Formula	Theory	Remark	Result
P43212 ZnP2(001) on R-3 MnTiO3(10-14)	r2SCAN+rVV10	-	separation work 0.76 J/m2; closest atomic contact across the interface 1.95 Å; interfacial dipole 0.21 eV
R-3c Al2O3 (01-12)/Cmme Pb2OClF (001) interface	r2SCAN+rVV10	-	separation work 1.06 J/m2; closest atomic contact across the interface 1.78 Å; interfacial dipole 0.30 eV
Fm-3m Rh (111)/P-3m1 La2O3 (0001) interface	r2SCAN+rVV10	this method failed a lab check: work of separation	separation work 1.34 J/m2
P63/mmc Zr (0001)/Fd-3m LiGa (111) interface	r2SCAN+rVV10	-	separation work 1.95 J/m2; closest atomic contact across the interface 2.75 Å; work function of Zr minus that of LiGa 1.22 eV
F-43m CuI (110)/Pnma SnSe (100) interface, fit 2	r2SCAN+rVV10	-	separation work 0.226 J/m2; closest atomic contact across the interface 2.36 Å; interfacial dipole 0.479 eV
Fm-3m K2Te (110)/P-43m Cu3NbSe4 (110) interface, fit 2	r2SCAN+rVV10	-	separation work 0.559 J/m2; closest atomic contact across the interface 2.46 Å; interfacial dipole -0.748 eV
R-3c Ga2O3(0001) on R-3m Bi2Te3(0001)	r2SCAN+rVV10	-	separation work 0.389 J/m2; closest atomic contact across the interface 2.77 Å; interfacial dipole 0.674 eV
Pm-3m ZrRu (110)/P212121 BaGeO3 (001) interface	r2SCAN+rVV10	this method failed a lab check: work of separation	separation work 1.44 J/m2